First-principles data

Within DFT-HSE06, the cubic CdSe(100)/cubic InAs(100) heterointerface, lattice match 3 (remark: this method missed its lab check) is found to have a CBM of CdSe relative to InAs of 0.52 eV.

the cubic YN(100)/tetragonal AlInP$_{2}$(001) [zincblende (100)] heterointerface was studied in r2SCAN+rVV10 with HSE06 band edges, where its CBM of YN relative to AlInP$_{2}$ equals -1.76 eV.